Computed values

At the r²SCAN+rVV10 level, amorphous Hf50Al39Si11 oxide (remark: a learned potential made the glass) shows an electronic dielectric constant of 3.55 and a static dielectric constant of 14.3.
According to r²SCAN+rVV10, amorphous SrO-doped SiO2 (16 mol% SrO) (remark: a learned potential made the glass) has an electronic dielectric constant of 2.34 and a static dielectric constant of 5.53.
According to r²SCAN+rVV10, a-HfO2-Al2O3-SiO2 (molar ratio 54.1:17.6:28.2) (remark: a learned potential made the glass) has an electronic dielectric constant of 3.37 and a static dielectric constant of 11.4.
At the r²SCAN+rVV10 level, a-Hf0.61La0.39O0.92N0.59 (remark: a learned potential made the glass) shows an electronic dielectric constant of 5.42 and a static dielectric constant of 25.3.